Calculations on a slab cut parallel to the (0001) plane of Pt3Zn2 (about 11 Å thick ({111} on the underlying cubic axes), with Ni for the outermost Pt) with HSE yield a work function of 4.4 eV.
With r²SCAN, we obtain for a (001)-oriented surface of orthorhombic ScAsS in No. 62 a work function of 4.9 eV.
Calculations on a (120)-oriented surface of orthorhombic LiY2AlB8 in No. 38 with GGA-PBEsol yield a work function of 3.8 eV.
Calculations on the (221) surface of BaHg in Pm-3m with r²SCAN yield a work function of 2.4 eV.
Calculations on the (311) surface of PrCd3 in Fm-3m with GGA-PBEsol yield a work function of 3.5 eV.
Calculations on a (110)-oriented surface of cubic Ta3Ru in No. 225 (4.5 Å film) with r2SCAN+SOC yield a work function of 4.4 eV.
Calculations on a (001)-oriented surface of tetragonal MgIr3Ga2 in No. 123 (outermost layer Ir, subsurface Ga) with r²SCAN yield a work function of 4.8 eV.
Calculations on a (110)-oriented surface of orthorhombic Ru3B in No. 63 (8.0 Å film) with optB88-vdW yield a work function of 4.7 eV.
Calculations on a (01-12)-oriented surface of rhombohedral NiPd in No. 166 with r²SCAN yield a work function of 4.8 eV.
Calculations on a (112)-oriented surface of tetragonal LaGa2Al2 in No. 139 with r²SCAN yield a work function of 3.9 eV.
Calculations on a (110)-oriented surface of tetragonal ordered Ba0.5Ca0.5 in No. 129 (9.9 Å film) with HSE yield a work function of 2.4 eV.
Experimentally, SiC (4H, P63mc) has a work function of 4.5 eV. Calculations on a (10-11)-oriented surface of 33R-SiC (outermost layer SiC, subsurface SiC and SiC) with r²SCAN yield a work function of 4.9 eV.
With r²SCAN, we obtain for a (11-21)-oriented surface of hexagonal TiCrAs in No. 189 (outermost layer 2 As, subsurface 2 Ti) a work function of 4.3 eV.
Calculations on a (101)-oriented surface of monoclinic AgPtO2 in No. 10 with r²SCAN yield a work function of 5.1 eV.
With r²SCAN, we obtain for a (111)-oriented surface of cubic Sc3SnB in No. 221 (outermost layer Sc3Sn, subsurface B) a work function of 3.4 eV.
With r²SCAN, we obtain for a (001)-oriented surface of orthorhombic Ba2IrCuAl4 in No. 38 (outermost layer Ba, subsurface 2 Al and Cu) a work function of 1.6 eV.
With GGA-PBEsol, we obtain for a slab cut parallel to the (100) plane of CoSe2 (about 9 Å thick, with Te for the outermost Se) a work function of 4.6 eV.
With r²SCAN, we obtain for a (110)-oriented surface of cubic Ru2NbAl in No. 225 (outermost layer Ru2NbAl, subsurface Ru2NbAl) a work function of 4.5 eV.
With r²SCAN, we obtain for a (010)-oriented surface of orthorhombic ZrCuSn in No. 62 a work function of 4.2 eV.
Calculations on a (100)-oriented surface of rock-salt YTe with r2SCAN+rVV10 yield a work function of 3.3 eV.
Calculations on the (211) surface of Ir3Ge7 in Im-3m (ending in half a plane of Ge over 2 Ge) with r²SCAN yield a work function of 4.7 eV.
With DFT-LDA, we obtain for a (10-11)-oriented surface of rhombohedral Y3Pd2 in No. 148 a work function of 3.5 eV.
With r²SCAN, we obtain for a (001)-oriented surface of monoclinic Tm2Mo2C3 in No. 12 (outermost layer Tm, subsurface C) a work function of 3.1 eV.
Calculations on a (041)-oriented surface of orthorhombic La3Pd2Sn3 in No. 63 with r²SCAN yield a work function of 3.1 eV.
Calculations on a (021)-oriented surface of orthorhombic Li4Si2H in No. 65 (outermost layer Li, subsurface Li and Si) with r²SCAN yield a work function of 2.5 eV.
With GGA-PBEsol, we obtain for a (100)-oriented surface of tetragonal CaZn2Si2 in No. 139 (4.2 Å film) a work function of 3.7 eV.
Calculations on a (40-1)-oriented surface of monoclinic CrAl2C2 in No. 5 with r²SCAN yield a work function of 4.6 eV.
Calculations on a (111)-oriented surface of tetragonal LiSrO in No. 129 with GGA-PBEsol yield a work function of 2.0 eV.
Calculations on a (011)-oriented surface of orthorhombic Sr3GaAlSn2 in No. 44 (outermost layer Sr, subsurface Sr, Sn and Ga) with r²SCAN yield a work function of 2.9 eV.
With r²SCAN, we obtain for a (001)-oriented surface of double perovskite Sr2FeMoO6 in No. 87 (outermost layer half a layer of Sr2O2, subsurface FeMoO4) a work function of 2.1 eV.
Calculations on a (110)-oriented surface of cubic PrCu3Ru4O12 in No. 204 (outermost layer 2 O, subsurface O) with r²SCAN yield a work function of 4.6 eV.
With r²SCAN, we obtain for a (100)-oriented surface of cubic Mg3W2Al18 in No. 227 (outermost layer 2 Al, subsurface 4 Al (out of MgAl4) and 2 Al) a work function of 4.6 eV.